crystal  symmetry  functional  formation energy [eV atom⁻¹]
MgTaIr₂  I4/mmm, No. 139  r2SCAN meta-GGA  -0.68
LiCuCoF₆  P4₂nm, No. 102  r2SCAN+U  -2.30
cubic Rb₂TeI₆  -  HSE06+D3  -0.85
MgLaZnIn  F4̄3m, No. 216  AM05  -0.34